{"formula": "FrKF2", "sg": "R-3m", "case": "-3.6% biaxial strain in the (0001) plane", "xc": "GGA-PBEsol", "lowest optical phonon at the zone centre (negative if imaginary) [cm⁻¹]": 65.10, "mean electronic relative permittivity": 2.471, "long-wavelength refractive index (mean over directions)": 1.572, "birefringence (extraordinary less ordinary index)": -0.044}
{"formula": "ruthenium tribromide", "sg": "C2/m", "xc": "rVV10", "lowest optical phonon at the zone centre (negative if imaginary) [cm⁻¹]": 51.23}
{"formula": "TiTaN2", "sg": "Pmmn", "xc": "GGA-PBEsol", "lowest optical phonon at the zone centre (negative if imaginary) [cm⁻¹]": 142.0, "electron-phonon coupling constant λ": 0.380, "electrons' mean free path at 300 K [nm]": 6.367}
{"formula": "EuAs2O4I", "sg": "P4/mmm", "xc": "MACE-MPA-0 (machine-learned potential)", "lowest optical phonon at the zone centre (negative if imaginary) [cm⁻¹]": -237.9}
{"formula": "CaB2HfO6", "sg": "R-3c", "case": "ε_biax = -2.4% in the (0001) plane", "xc": "GGA-PBEsol", "lowest optical phonon at the zone centre (negative if imaginary) [cm⁻¹]": 46.48, "mean electronic relative permittivity": 3.425, "long-wavelength refractive index (mean over directions)": 1.851, "birefringence (extraordinary less ordinary index)": -0.105}
{"formula": "Hf3NbPd8", "sg": "Immm", "xc": "r²SCAN", "lowest optical phonon at the zone centre (negative if imaginary) [cm⁻¹]": 25.77}
{"formula": "BaCuSn", "sg": "P-6m2", "xc": "HSE06", "lowest optical phonon at the zone centre (negative if imaginary) [cm⁻¹]": 74.41}
{"formula": "LaYGa2", "sg": "P4/mmm", "xc": "PET-OMat-S (machine-learned potential)", "lowest optical phonon at the zone centre (negative if imaginary) [cm⁻¹]": 77.29}
{"formula": "Ga7P3AsSb3", "sg": "R3m", "xc": "r²SCAN", "lowest optical phonon at the zone centre (negative if imaginary) [cm⁻¹]": 32.35, "mean lattice thermal conductivity at 300 K [W/(m K)]": 17.36, "lattice thermal conductivity across the c axis at 300 K [W/(m K)]": 20.43, "lattice thermal conductivity along the c axis at 300 K [W/(m K)]": 11.23, "mean lattice thermal conductivity at 300 K with a single isotope of each element [W/(m K)]": 17.72}
{"formula": "Pd2RhAl", "sg": "P4/mmm", "xc": "optB86b-vdW", "lowest optical phonon at the zone centre (negative if imaginary) [cm⁻¹]": 123.7}
{"formula": "Cs2KYCl6", "sg": "Fm-3m", "case": "on the lattice of Cs2KScCl6", "xc": "GGA-PBEsol", "lowest optical phonon at the zone centre (negative if imaginary) [cm⁻¹]": -52.28, "mean electronic relative permittivity": 2.794, "long-wavelength refractive index (mean over directions)": 1.671, "birefringence (extraordinary less ordinary index)": 0.000}
{"formula": "ordered W1.5Mo1.5Pt", "sg": "P-4m2", "xc": "HSE06", "lowest optical phonon at the zone centre (negative if imaginary) [cm⁻¹]": 103.8}
{"formula": "ordered Cu2CdSi0.5Ge0.5S4", "sg": "Pm", "xc": "HSE06", "lowest optical phonon at the zone centre (negative if imaginary) [cm⁻¹]": 52.81}
{"formula": "C49 zirconium disilicide", "case": "+1.5% strain applied along the [100] axis", "xc": "r²SCAN", "lowest optical phonon at the zone centre (negative if imaginary) [cm⁻¹]": 150.8}
{"formula": "Bi4Se3O4", "sg": "Amm2", "case": "ε_biax = -1.2% in the (010) plane", "xc": "GGA-PBEsol", "lowest optical phonon at the zone centre (negative if imaginary) [cm⁻¹]": 36.60}
{"formula": "Sc2TiZn", "sg": "P4/mmm", "xc": "HSE06", "lowest optical phonon at the zone centre (negative if imaginary) [cm⁻¹]": 146.3}
{"formula": "CsPbCO3F", "sg": "P-6m2", "xc": "HSE06", "remark": "doubtful", "lowest optical phonon at the zone centre (negative if imaginary) [cm⁻¹]": -112.7}
{"formula": "Ba2IrZnO6", "sg": "Fm-3m", "xc": "MACE-MPA-0 (machine-learned potential)", "lowest optical phonon at the zone centre (negative if imaginary) [cm⁻¹]": 81.03}
{"formula": "Hf2RuRh", "sg": "P4/mmm", "xc": "GGA-PBEsol", "lowest optical phonon at the zone centre (negative if imaginary) [cm⁻¹]": 87.92, "resistivity from phonons at 300 K (in the basal plane) [μΩ cm]": 20.87, "resistivity from phonons at 300 K (along c) [μΩ cm]": 18.94, "electron-phonon coupling constant λ": 0.474, "electrons' mean free path at 300 K [nm]": 6.030}
{"formula": "SrBi2O4", "sg": "R-3m", "case": "+1.5% strain applied along the [11-20] axis", "xc": "rVV10", "lowest optical phonon at the zone centre (negative if imaginary) [cm⁻¹]": 40.62}
{"formula": "MnFe2Co3", "sg": "P4/mmm", "case": "+2.4% biaxial strain in the (110) plane", "xc": "MEAM (force field)", "lowest optical phonon at the zone centre (negative if imaginary) [cm⁻¹]": 128.6}
{"formula": "La5Ag4Si", "sg": "P4/mmm", "xc": "PET-OMAD-S (machine-learned potential)", "lowest optical phonon at the zone centre (negative if imaginary) [cm⁻¹]": 28.49}
{"formula": "ordered Mg0.4Hg0.4Zn0.2Se", "sg": "Imm2", "xc": "PET-MAD-S 1.6 (machine-learned potential)", "lowest optical phonon at the zone centre (negative if imaginary) [cm⁻¹]": 22.03}
{"formula": "Ca4AuCu", "sg": "I422", "xc": "GGA-PBEsol", "lowest optical phonon at the zone centre (negative if imaginary) [cm⁻¹]": -43.89}
{"formula": "NaLi2MoF6", "sg": "R-3", "case": "-1.5% strain applied along the [0001] axis", "xc": "r²SCAN", "lowest optical phonon at the zone centre (negative if imaginary) [cm⁻¹]": 117.1}
{"formula": "In5GaP5As", "sg": "Pmm2", "xc": "GGA-PBEsol", "lowest optical phonon at the zone centre (negative if imaginary) [cm⁻¹]": 42.94, "mean lattice thermal conductivity at 300 K [W/(m K)]": 21.39, "mean lattice thermal conductivity at 300 K with a single isotope of each element [W/(m K)]": 21.55}
{"formula": "ordered Ga0.2In0.8As0.6Sb0.4", "sg": "R3m", "xc": "r²SCAN", "lowest optical phonon at the zone centre (negative if imaginary) [cm⁻¹]": 28.33}
{"formula": "titanium orthosilicate", "sg": "P63mc", "xc": "MACE-MPA-0 (machine-learned potential)", "lowest optical phonon at the zone centre (negative if imaginary) [cm⁻¹]": -65.35}
{"formula": "Ba2TaSnO6", "sg": "Fm-3m", "xc": "HSE06", "lowest optical phonon at the zone centre (negative if imaginary) [cm⁻¹]": -88.47}
{"formula": "1T-hafnium(IV) selenide", "case": "P = 6 GPa", "xc": "PET-OMat-S+D3(BJ) (machine-learned potential)", "lowest optical phonon at the zone centre (negative if imaginary) [cm⁻¹]": 110.5}
{"formula": "cadmium monoxide", "sg": "R3m", "xc": "r²SCAN", "lowest optical phonon at the zone centre (negative if imaginary) [cm⁻¹]": 44.79, "mean lattice thermal conductivity at 300 K [W/(m K)]": 11.85, "lattice thermal conductivity across the c axis at 300 K [W/(m K)]": 11.73, "lattice thermal conductivity along the c axis at 300 K [W/(m K)]": 12.08, "mean lattice thermal conductivity at 300 K with a single isotope of each element [W/(m K)]": 12.28}
{"formula": "TiNbWAl", "sg": "P4mm", "case": "P = 5 GPa", "xc": "GGA-PBEsol", "lowest optical phonon at the zone centre (negative if imaginary) [cm⁻¹]": 162.7}